Computed values

Q: What does r2SCAN give for KGa(SeO3)2 in Pnma?
A: The average Bader volume of K is 20.1 Å³, the average Bader volume of Ga is 7.0 Å³, the average Bader volume of Se is 14.1 Å³ and the average Bader volume of O is 15.3 Å³.

Q: What does r2SCAN give for CrMn2Co in P4/mmm, #123?
A: The average Bader volume of Cr is 12.6 Å³, the average Bader volume of Mn is 12.2 Å³ and the average Bader volume of Co is 13.3 Å³.

Q: What does r2SCAN+rVV10 give for C6H7ClIN in Pca21?
A: The average Bader volume of C is 11.3 Å³, the average Bader volume of H is 5.0 Å³, the average Bader volume of N is 13.9 Å³, the average Bader volume of I is 47.1 Å³ and the average Bader volume of Cl is 37.4 Å³.

Q: What does r2SCAN+U give for ZnMnTeO6 in P-31c?
A: The average Bader volume of Zn is 9.2 Å³, the average Bader volume of Mn is 6.6 Å³, the average Bader volume of Te is 8.4 Å³ and the average Bader volume of O is 12.0 Å³.

Task: estimate the r2SCAN+rVV10 result for InSn4Se5 in Immm, #71.
Answer: average Bader volume of In 21.8 Å³, average Bader volume of Sn 23.3 Å³ and average Bader volume of Se 29.8 Å³

Task: estimate the r2SCAN result for CoZn3 in I4/mmm.
Answer: average Bader volume of Co 12.9 Å³ and average Bader volume of Zn 12.6 Å³

Q: What does r2SCAN give for Ni2RhGe in P21, #4?
A: The average Bader volume of Ni is 10.6 Å³, the average Bader volume of Rh is 14.9 Å³ and the average Bader volume of Ge is 12.2 Å³.

Task: estimate the r2SCAN+rVV10 result for AgCuIn2Te2Se2 in C2, #5.
Answer: average Bader volume of Ag 24.2 Å³, average Bader volume of Cu 16.4 Å³, average Bader volume of In 23.0 Å³, average Bader volume of Te 39.0 Å³ and average Bader volume of Se 32.1 Å³

Task: estimate the r2SCAN+rVV10 result for CsRbSiSe2S in C2/m, #12.
Answer: average Bader volume of Cs 39.6 Å³, average Bader volume of Rb 29.2 Å³, average Bader volume of Si 7.4 Å³, average Bader volume of Se 44.3 Å³ and average Bader volume of S 34.7 Å³

Task: estimate the r2SCAN+U result for MnIn2SbO8 in Cmmm, #65.
Answer: average Bader volume of Mn 6.9 Å³, average Bader volume of In 11.1 Å³, average Bader volume of Sb 9.4 Å³ and average Bader volume of O 12.9 Å³

Q: What does r2SCAN give for ZnMoO4 in P-1?
A: The average Bader volume of Zn is 9.2 Å³, the average Bader volume of Mo is 11.1 Å³ and the average Bader volume of O is 16.2 Å³.

Task: estimate the r2SCAN+U result for MgCoMnO4 in P2/m.
Answer: average Bader volume of Mg 4.6 Å³, average Bader volume of Co 9.3 Å³, average Bader volume of Mn 6.6 Å³ and average Bader volume of O 13.2 Å³